Computed values

Calculations on monoclinic Nb12O33Se (C2, #5) with r²SCAN yield a mean Bader basin volume (Nb) of 9.3 Å³, a mean Bader basin volume (Se) of 7.8 Å³ and a mean Bader basin volume (O) of 15.0 Å³.
Calculations on Ga6Sn (P4/nbm) with r²SCAN yield a mean Bader basin volume (Ga) of 18.7 Å³ and a mean Bader basin volume (Sn) of 25.3 Å³.
With r²SCAN, we obtain for orthorhombic Pr2S5U (Pnma, #62) a mean Bader basin volume (Pr) of 19.3 Å³, a mean Bader basin volume (U) of 18.9 Å³ and a mean Bader basin volume (S) of 25.7 Å³.
Calculations on monoclinic C8H8N2Se (P21/c, #14) with r2SCAN+rVV10 yield a mean Bader basin volume (C) of 10.0 Å³, a mean Bader basin volume (H) of 6.0 Å³, a mean Bader basin volume (N) of 12.7 Å³ and a mean Bader basin volume (Se) of 36.5 Å³.
Calculations on triclinic C12H10Cl2N2O6 (P-1, #2) with r2SCAN+rVV10 yield a mean Bader basin volume (C) of 7.6 Å³, a mean Bader basin volume (H) of 4.2 Å³, a mean Bader basin volume (O) of 15.8 Å³, a mean Bader basin volume (N) of 12.9 Å³ and a mean Bader basin volume (Cl) of 26.2 Å³.
Calculations on orthorhombic Br2NaO2U (Amm2, #38) with r2SCAN+U yield a mean Bader basin volume (Na) of 10.8 Å³, a mean Bader basin volume (U) of 17.0 Å³, a mean Bader basin volume (O) of 17.6 Å³ and a mean Bader basin volume (Br) of 42.4 Å³.
With r2SCAN+rVV10, we obtain for rhombohedral ordered Cs0.625K0.375Cl (R-3m, #166) a mean Bader basin volume (Cs) of 39.0 Å³, a mean Bader basin volume (K) of 22.7 Å³ and a mean Bader basin volume (Cl) of 39.7 Å³.
With r²SCAN, we obtain for cubic B3Ca5N6 (Im-3m, #229) a mean Bader basin volume (Ca) of 12.9 Å³, a mean Bader basin volume (B) of 3.7 Å³ and a mean Bader basin volume (N) of 20.4 Å³.
Calculations on PbGeO3 (Pm-3m) with r²SCAN yield a mean Bader basin volume (Pb) of 17.3 Å³, a mean Bader basin volume (Ge) of 6.1 Å³ and a mean Bader basin volume (O) of 11.1 Å³.
Calculations on orthorhombic BaGa6Mg2 (Immm, #71) with r²SCAN yield a mean Bader basin volume (Ba) of 27.4 Å³, a mean Bader basin volume (Mg) of 6.8 Å³ and a mean Bader basin volume (Ga) of 26.2 Å³.
With r2SCAN+rVV10, we obtain for cubic AsBr8Tl5 (F-43m, #216) a mean Bader basin volume (Tl) of 34.5 Å³, a mean Bader basin volume (As) of 20.6 Å³ and a mean Bader basin volume (Br) of 42.3 Å³.
Calculations on Pd5Sb2 (C2/m) with r²SCAN yield a mean Bader basin volume (Pd) of 16.7 Å³ and a mean Bader basin volume (Sb) of 17.7 Å³.
With r2SCAN+rVV10, we obtain for ZnSn2As3 (Cc) a mean Bader basin volume (Zn) of 16.7 Å³, a mean Bader basin volume (Sn) of 26.3 Å³ and a mean Bader basin volume (As) of 30.6 Å³.
Calculations on SrAu2Al3 (C2/m) with r²SCAN yield a mean Bader basin volume (Sr) of 20.1 Å³, a mean Bader basin volume (Au) of 36.9 Å³ and a mean Bader basin volume (Al) of 11.4 Å³.
Calculations on hexagonal In3MgY5 (P63/mcm, #193) with r²SCAN yield a mean Bader basin volume (Y) of 19.7 Å³, a mean Bader basin volume (Mg) of 21.1 Å³ and a mean Bader basin volume (In) of 42.8 Å³.
Calculations on orthorhombic BaIn3RhSn (Pmma, #51) with r²SCAN yield a mean Bader basin volume (Ba) of 28.5 Å³, a mean Bader basin volume (Rh) of 22.1 Å³, a mean Bader basin volume (In) of 26.1 Å³ and a mean Bader basin volume (Sn) of 27.3 Å³.